DFT results

crystal  space group  theory  volume [Å³ per atom]
monoclinic Pd4AuIn  C2/m, monoclinic  DFT (r2SCAN)  16.0
monoclinic Li4NiPdO6  C2, monoclinic  r2SCAN+U  8.4